Calculations on monoclinic Ca2Nb2O7 (Cc) with DFT-r2SCAN yield a volume of the conventional unit cell of 569.8 Å³ and a number of atoms in the cell of 44.